With r2SCAN meta-GGA, we obtain for Ca2(O2)F2 in C2/m a lattice thermal conductivity in its best direction at 300 K by the Boltzmann equation in r2SCAN of 10.51 W/(m K).

Calculations on Au1 Fe2 Pt3 in P4/mmm with r2SCAN meta-GGA yield a resistivity times mean free path along worst axis of 13.9 ×10⁻¹⁶ Ω m² and a spin polarisation of current of 37 %.